{"formula": "Na2YWO4(PO4)", "sg": "Ibca", "xc": "r2SCAN", "principal EFG component Vzz at the Na site [×10²¹ V/m²]": -1.62, "asymmetry parameter of the electric field gradient at Na": 0.46, "magnitude of CQ(Na) [MHz]": 4.08, "position of the highest-frequency peak in the sodium NQR spectrum [MHz]": 2.11, "principal EFG component Vzz at the Y site [×10²¹ V/m²]": -2.73, "asymmetry parameter of the electric field gradient at Y": 0.58}
{"formula": "tetragonal ZrCoPt2", "sg": "P4/mmm, tetragonal", "xc": "r2SCAN", "principal EFG component Vzz at the Zr site [×10²¹ V/m²]": -2.49, "asymmetry parameter of the electric field gradient at Zr": 0.00, "magnitude of CQ(Zr) [MHz]": 10.6, "position of the highest-frequency peak in the zirconium NQR spectrum [MHz]": 3.19, "principal EFG component Vzz at the Co site [×10²¹ V/m²]": 3.85, "asymmetry parameter of the electric field gradient at Co": 0.00}
{"formula": "rhombohedral Ta2VCr3", "sg": "R-3m, rhombohedral", "xc": "r2SCAN", "principal EFG component Vzz at the Ta site [×10²¹ V/m²]": 2.31, "asymmetry parameter of the electric field gradient at Ta": 0.00, "magnitude of CQ(Ta) [MHz]": 177, "position of the highest-frequency peak in the tantalum NQR spectrum [MHz]": 37.9, "principal EFG component Vzz at the V site [×10²¹ V/m²]": -0.63, "asymmetry parameter of the electric field gradient at V": 0.00}
{"formula": "tetragonal SrRh2Ga2", "sg": "I4/mmm, tetragonal", "xc": "r2SCAN", "principal EFG component Vzz at the Sr site [×10²¹ V/m²]": -8.39, "asymmetry parameter of the electric field gradient at Sr": 0.00, "magnitude of CQ(Sr) [MHz]": 61.8, "position of the highest-frequency peak in the strontium NQR spectrum [MHz]": 10.3, "principal EFG component Vzz at the Rh site [×10²¹ V/m²]": 6.66, "asymmetry parameter of the electric field gradient at Rh": 0.00}
{"formula": "high-pressure Ama2 lithium tetrahydroborate", "xc": "r2SCAN", "principal EFG component Vzz at the Li site [×10²¹ V/m²]": -0.027, "asymmetry parameter of the electric field gradient at Li": 0.05, "magnitude of CQ(Li) [MHz]": 0.026, "position of the highest-frequency peak in the lithium NQR spectrum [MHz]": 0.013, "principal EFG component Vzz at the B site [×10²¹ V/m²]": 0.20, "asymmetry parameter of the electric field gradient at B": 0.94}
{"formula": "orthorhombic BaPdGe2", "sg": "Pmmn, orthorhombic", "xc": "r2SCAN", "principal EFG component Vzz at the Ba site [×10²¹ V/m²]": -4.31, "asymmetry parameter of the electric field gradient at Ba": 0.69, "magnitude of CQ(Ba) [MHz]": 24.6, "position of the highest-frequency peak in the barium NQR spectrum [MHz]": 13.3, "principal EFG component Vzz at the Pd site [×10²¹ V/m²]": 3.69, "asymmetry parameter of the electric field gradient at Pd": 0.36}
{"formula": "monoclinic Pd8AlSi2", "sg": "C2/m, monoclinic", "xc": "r2SCAN", "principal EFG component Vzz at the Al site [×10²¹ V/m²]": 1.55, "asymmetry parameter of the electric field gradient at Al": 0.33, "magnitude of CQ(Al) [MHz]": 5.49, "position of the highest-frequency peak in the aluminum NQR spectrum [MHz]": 1.61, "principal EFG component Vzz at the Si site [×10²¹ V/m²]": -0.84, "asymmetry parameter of the electric field gradient at Si": 0.18}
{"formula": "rhombohedral La3Ni8Al", "sg": "R3m, rhombohedral", "xc": "r2SCAN", "principal EFG component Vzz at the Al site [×10²¹ V/m²]": -0.67, "asymmetry parameter of the electric field gradient at Al": 0.00, "magnitude of CQ(Al) [MHz]": 2.36, "position of the highest-frequency peak in the aluminum NQR spectrum [MHz]": 0.707}
{"formula": "C13H8ClNO4", "sg": "Cc", "xc": "r2SCAN+rVV10", "principal EFG component Vzz at the N site [×10²¹ V/m²]": -2.17, "asymmetry parameter of the electric field gradient at N": 0.16, "magnitude of CQ(N) [MHz]": 1.07, "position of the highest-frequency peak in the nitrogen NQR spectrum [MHz]": 0.849, "principal EFG component Vzz at the Cl site [×10²¹ V/m²]": 35.2, "asymmetry parameter of the electric field gradient at Cl": 0.16}
{"formula": "Ti7V6", "sg": "R-3m", "xc": "r2SCAN", "principal EFG component Vzz at the V site [×10²¹ V/m²]": -3.79, "asymmetry parameter of the electric field gradient at V": 0.79, "magnitude of CQ(V) [MHz]": 4.77, "position of the highest-frequency peak in the vanadium NQR spectrum [MHz]": 0.954}
{"formula": "orthorhombic Sc4O", "sg": "Cmce, orthorhombic", "xc": "r2SCAN", "principal EFG component Vzz at the O site [×10²¹ V/m²]": -0.47, "asymmetry parameter of the electric field gradient at O": 0.27, "magnitude of CQ(O) [MHz]": 0.291, "position of the highest-frequency peak in the oxygen NQR spectrum [MHz]": 0.086}
{"formula": "triclinic C12H18CdN10O10P2", "sg": "P-1, triclinic", "xc": "r2SCAN+rVV10", "principal EFG component Vzz at the Cd site [×10²¹ V/m²]": -4.39, "asymmetry parameter of the electric field gradient at Cd": 0.41, "principal EFG component Vzz at the P site [×10²¹ V/m²]": -4.45, "asymmetry parameter of the electric field gradient at P": 0.45}